Task: estimate the DFT (r2SCAN) result for IrPtAl2 in P4/mmm.
Answer: orbital-resolved DOS at E_F for Pt 5d (eV⁻¹ per Pt atom) 0.18, orbital-resolved DOS at E_F for Ir 5d (eV⁻¹ per Ir atom) 0.49 and orbital-resolved DOS at E_F for Al 3p (eV⁻¹ per Al atom) 0.16

Task: estimate the DFT (r2SCAN) result for Al2PtPd2 in Cmc2_1, orthorhombic.
Answer: orbital-resolved DOS at E_F for Pd 4d (eV⁻¹ per Pd atom) 0.20, orbital-resolved DOS at E_F for Pt 5d (eV⁻¹ per Pt atom) 0.21 and orbital-resolved DOS at E_F for Al 3p (eV⁻¹ per Al atom) 0.28

Q: What does DFT (r2SCAN) give for Zn2PtY2 in C2/m, monoclinic?
A: The orbital-resolved DOS at E_F for Y 4d (eV⁻¹ per Y atom) is 1.06, the orbital-resolved DOS at E_F for Pt 5d (eV⁻¹ per Pt atom) is 0.13 and the orbital-resolved DOS at E_F for Zn 3d (eV⁻¹ per Zn atom) is 0.011.

Q: What does r2SCAN+rVV10 give for La6Si2BiTe3 in C2/m, monoclinic?
A: The orbital-resolved DOS at E_F for La 5d (eV⁻¹ per La atom) is 0.37, the orbital-resolved DOS at E_F for La 4f (eV⁻¹ per La atom) is 0.041, the orbital-resolved DOS at E_F for Si 3p (eV⁻¹ per Si atom) is 0.086, the orbital-resolved DOS at E_F for Bi 6s (eV⁻¹ per Bi atom) is 0.001, the orbital-resolved DOS at E_F for Bi 6p (eV⁻¹ per Bi atom) is 0.067 and the orbital-resolved DOS at E_F for Te 5s (eV⁻¹ per Te atom) is 0.001.